DFT results

Crystal	Symmetry	Case	Method	Remark	Result	measured
La2Mg5Ag5	Pmmm	-	r²SCAN	-	energy above hull (E_hull) 7 meV per atom; E_coh 2.80 eV/atom; Fermi-level density of states 0.64 per eV per atom; γ_bare 18.1 mJ/(mol K²); mass per unit volume 5.75 g/cm3	-
HgSO4	Pmn21	-	PET-OMAD-S (machine-learned potential)	-	min. optical phonon freq. at Γ (imag. as negative) 38.26 1/cm; average linear thermal expansion coefficient at 300 K 11.39 10⁻⁶/K; Grüneisen coefficient at a temperature of 300 K 0.903; C_p at 300 K 104.94 J/(mol K); entropy at 298.15 K 142.62 J/(mol K)	heat capacity 102.3 J/(mol K) (298 K), standard entropy 136 J/(mol K) (orthorhombic)
CoRuIr2O8	Cmmm	-	r²SCAN+U	-	energy above hull (E_hull) 0.0 meV per atom; Fermi-level density of states 0.14 per eV per atom; γ_bare 4.0 mJ/(mol K²); mass per unit volume 8.87 g/cm3; formation energy per atom including spin-orbit coupling -1.151 eV/atom	-
Ir2CoRuSi2	P3m1	-	PBEsol+DMFT	-	electronic specific heat coefficient C_el/T 12.924 mJ/(mol K²)	-
ZrTiV4N2	Imma	-	PBEsol+DMFT	-	electronic specific heat coefficient C_el/T 21.120 mJ/(mol K²)	-
Ti3Si4	Cmcm	-	r²SCAN+DMFT at 600 K with a fixed double counting	-	magnetic-ion character at the poorer band edge in DMFT, set to 0 if gapless or if a wide band determines the gap 0.00 %; electronic heat capacity coefficient by DMFT 8.4 mJ/(mol K²)	-
Rb3MoSe4	I-43m	-	PBEsol+DMFT	-	electronic specific heat coefficient C_el/T 27.616 mJ/(mol K²)	-
CuAg3In	P-1	-	r²SCAN	-	energy above hull (E_hull) 64 meV per atom; E_coh 2.96 eV/atom; Fermi-level density of states 0.26 per eV per atom; γ_bare 3.10 mJ/(mol K²); mass per unit volume 9.78 g/cm3	-
RhPtZn	Pm	-	r²SCAN	-	energy above hull (E_hull) 63 meV per atom; E_coh 4.56 eV/atom; Fermi-level density of states 0.61 per eV per atom; γ_bare 4.29 mJ/(mol K²); mass per unit volume 14.31 g/cm3; formation energy per atom including spin-orbit coupling -0.346 eV/atom	-
V5Zn2	I4/mmm	-	r²SCAN	-	energy above hull (E_hull) 27 meV per atom; E_coh 3.78 eV/atom; Fermi-level density of states 0.59 per eV per atom; γ_bare 9.80 mJ/(mol K²); mass per unit volume 6.55 g/cm3	-
Al3As2Sb	P3m1	-	PET-OMAD-S (machine-learned potential)	-	min. optical phonon freq. at Γ (imag. as negative) 53.18 1/cm; average linear thermal expansion coefficient at 300 K 2.996 10⁻⁶/K; CTE perpendicular to c at 300 K 4.889 10⁻⁶/K; c-axis coefficient of thermal expansion (CTE) at 300 K -0.789 10⁻⁶/K; Grüneisen coefficient at a temperature of 300 K 0.362; C_p at 300 K 134.64 J/(mol K)	-
ScGaO3	R-3	-	r²SCAN	-	isochoric molar heat capacity at 50 K 7.5 J/(mol K); isochoric molar heat capacity at 100 K 31.0 J/(mol K); isochoric molar heat capacity at 200 K 72.5 J/(mol K); isochoric molar heat capacity at 298 K 94.5 J/(mol K); isochoric molar heat capacity at 600 K 115.5 J/(mol K); isochoric molar heat capacity at 1000 K 121.5 J/(mol K)	-
Th4Si3S	I4/mmm	-	r²SCAN	-	energy above hull (E_hull) 0.0 meV per atom; E_coh 6.19 eV/atom; Fermi-level density of states 0.41 per eV per atom; γ_bare 7.68 mJ/(mol K²); mass per unit volume 8.10 g/cm3; formation energy per atom including spin-orbit coupling -1.108 eV/atom	-
TiRhNi2	I4/mmm	P = 4.5 GPa	PBEsol+DMFT	-	electronic specific heat coefficient C_el/T 28.020 mJ/(mol K²)	-
Hf3V8In	R3m	-	r²SCAN	-	energy above hull (E_hull) 52 meV per atom; E_coh 4.91 eV/atom; Fermi-level density of states 0.93 per eV per atom; γ_bare 26.4 mJ/(mol K²); mass per unit volume 8.81 g/cm3; formation energy per atom including spin-orbit coupling -0.013 eV/atom	-
stannite-type Cu2CdSnSe4	-	-	PET-OMAD-S (machine-learned potential)	-	min. optical phonon freq. at Γ (imag. as negative) 46.53 1/cm; average linear thermal expansion coefficient at 300 K 6.339 10⁻⁶/K; Grüneisen coefficient at a temperature of 300 K 0.687; C_p at 300 K 192.24 J/(mol K); entropy at 298.15 K 324.96 J/(mol K)	-
Ti3Mn2FeN	F-43m	double counting: fixed, bands: pbesol, kelvin: 600	PBEsol+DMFT at 600 K with a fixed double counting	-	magnetic-ion character at the poorer band edge in DMFT, set to 0 if gapless or if a wide band determines the gap 0.00 %; electronic heat capacity coefficient by DMFT 34.3 mJ/(mol K²)	-
SnSi5	P2/m	-	GGA-PBEsol	-	min. optical phonon freq. at Γ (imag. as negative) 59.22 1/cm; average linear thermal expansion coefficient at 300 K 2.264 10⁻⁶/K; Grüneisen coefficient at a temperature of 300 K 0.351; C_p at 300 K 125.34 J/(mol K); entropy at 298.15 K 144.18 J/(mol K)	-
Si-Ca-B-O-N glass (cation ratio Si:Ca:B = 70:24:6, N/(N+O) = 0.68)	-	-	r²SCAN+rVV10	a learned potential made the glass	phonon contribution to the entropy at 300 K 1.58 k_B per atom; E_ZPE 101 meV per atom	-
FeGa2Al6	-	thin (10-10)-oriented layer, ca. 12 Å thick, in the ordered crystal's own setting, outermost Al sites occupied by Zr	PBEsol+DMFT	-	electronic specific heat coefficient C_el/T 28.332 mJ/(mol K²)	-
Cu2Ru3O8	C2/m	-	r²SCAN	-	isochoric molar heat capacity at 50 K 29 J/(mol K); isochoric molar heat capacity at 100 K 88 J/(mol K); isochoric molar heat capacity at 200 K 190 J/(mol K); isochoric molar heat capacity at 298 K 246 J/(mol K); isochoric molar heat capacity at 600 K 300 J/(mol K); isochoric molar heat capacity at 1000 K 316 J/(mol K)	-
GdRh3Si2	P6/mmm	-	r²SCAN	-	energy above hull (E_hull) 51 meV per atom; E_coh 6.01 eV/atom; Fermi-level density of states 0.24 per eV per atom; γ_bare 3.42 mJ/(mol K²); mass per unit volume 9.04 g/cm3	-
Ca2PtAlO6	P21/c	-	r²SCAN	-	energy above hull (E_hull) 42 meV per atom; E_coh 5.41 eV/atom; Fermi-level density of states 0.43 per eV per atom; γ_bare 10.2 mJ/(mol K²); mass per unit volume 6.12 g/cm3; formation energy per atom including spin-orbit coupling -2.381 eV/atom	-
Lu3Ru2Pd	P4/mmm	-	r²SCAN	-	energy above hull (E_hull) 0.0 meV per atom; E_coh 5.64 eV/atom; Fermi-level density of states 0.35 per eV per atom; γ_bare 4.98 mJ/(mol K²); mass per unit volume 12.35 g/cm3	-